Calculated properties

Formula; Functional; Result
tetragonal barium titanate (110) grown on SrZrN2(10-14); r2SCAN+rVV10 with HSE06 band edges; "valence band step from the substrate to the film -2.60 eV; conduction band step from the substrate to the film -0.46 eV"
strontium titanate (110) grown on PZT 50/50 (110) [perovskite (100)]; r2SCAN+rVV10 with HSE06 band edges; valence band step from the substrate to the film -1.72 eV